Computed values

| compound | theory | remark | result |
|---|---|---|---|
| BaTiO3(11-20) (R3m)/Cu2ZnGeSe4(001) (I-42m) junction | r2SCAN+rVV10 with HSE06 band edges | - | valence band step from Cu2ZnGeSe4 to BaTiO3 -2.53 eV; conduction band step from Cu2ZnGeSe4 to BaTiO3 0.34 eV |
| CdCl2(0001) (R-3m)/Bi2GeTe4(0001) (R-3m) junction | r2SCAN+rVV10 with HSE06 band edges | - | valence band step from Bi2GeTe4 to CdCl2 -3.65 eV; conduction band step from Bi2GeTe4 to CdCl2 0.866 eV |
| BaSnO3(110) (Pm-3m)/CaPtO3(110) (Cmcm) junction | r2SCAN+rVV10 with HSE06 band edges | - | valence band step from CaPtO3 to BaSnO3 -1.36 eV; conduction band step from CaPtO3 to BaSnO3 -1.88 eV |
| GaP(100) (F-43m)/SnO(001) (P4/nmm) junction | r2SCAN+rVV10 with HSE06 band edges | - | valence band step from SnO to GaP 0.15 eV; conduction band step from SnO to GaP 2.12 eV |
| Ba4Ta2O9(10-10) (P63/m)/BeS(110) (F-43m) junction | r2SCAN+rVV10 with HSE06 band edges | - | valence band step from BeS to Ba4Ta2O9 2.33 eV; conduction band step from BeS to Ba4Ta2O9 3.85 eV |
| Ba2OTe(001) (P4/nmm)/SiO2(01-11) (P3221) junction | r2SCAN+rVV10 with HSE06 band edges | - | valence band step from SiO2 to Ba2OTe 5.00 eV; conduction band step from SiO2 to Ba2OTe -0.453 eV |
| AlInP2(100) (P-4m2) [zincblende (110)]/Ga2AsP(112) (P-4m2) [zincblende (110)] junction, lattice match 4 | r2SCAN+rVV10 with HSE06 band edges | not checked against measurements | valence band step from Ga2AsP to AlInP2 -0.46 eV; conduction band step from Ga2AsP to AlInP2 -0.04 eV |
| CsICl2(10-11) (R-3m)/SnO2(100) (P42/mnm) junction | r2SCAN+rVV10 with HSE06 band edges | - | valence band step from SnO2 to CsICl2 1.92 eV; conduction band step from SnO2 to CsICl2 2.27 eV |
| ZnIn2Te4(100) (I-4)/Al2O3(100) (C2/m) junction | r2SCAN+rVV10 with HSE06 band edges | - | valence band step from Al2O3 to ZnIn2Te4 2.10 eV; conduction band step from Al2O3 to ZnIn2Te4 -3.09 eV |
| MgAs4(100) (P41212)/GaAs(110) (F-43m) junction | r2SCAN+rVV10 with HSE06 band edges | - | valence band step from GaAs to MgAs4 0.0820 eV; conduction band step from GaAs to MgAs4 0.179 eV |
| MgTe2(110) (Pa-3)/TiPtGe(110) (F-43m) junction | r2SCAN+rVV10 with HSE06 band edges | - | valence band step from TiPtGe to MgTe2 -0.199 eV; conduction band step from TiPtGe to MgTe2 0.0392 eV |
| InGaAs2(100) (P-4m2) [zincblende (110)]/AlInP2(100) (P-4m2) [zincblende (110)] junction, lattice match 2 | r2SCAN+rVV10 with dielectric-dependent hybrid r2SCAN band edges | not checked against measurements | valence band step from AlInP2 to InGaAs2 0.87 eV; conduction band step from AlInP2 to InGaAs2 -0.91 eV |
| BiOCl(001) (P4/nmm)/Ba2Bi2O5(100) (P21/c) junction | r2SCAN+rVV10 with HSE06 band edges | - | valence band step from Ba2Bi2O5 to BiOCl -0.94 eV |
| GeSe(100) (Pnma)/AlN(10-10) (P63mc) junction | r2SCAN+rVV10 with HSE06 band edges | - | valence band step from AlN to GeSe 1.53 eV; conduction band step from AlN to GeSe -2.79 eV |
| ZnSnP2(110) (I-42d)/NaCl(110) (Fm-3m) junction, lattice match 2 | r2SCAN+rVV10 with HSE06 band edges | - | valence band step from NaCl to ZnSnP2 3.50 eV; conduction band step from NaCl to ZnSnP2 -1.47 eV |
| Ca3WO6(010) (P21/c)/CuGaSe2(110) (I-42d) junction | r2SCAN+rVV10 with HSE06 band edges | - | valence band step from CuGaSe2 to Ca3WO6 -3.02 eV; conduction band step from CuGaSe2 to Ca3WO6 0.234 eV |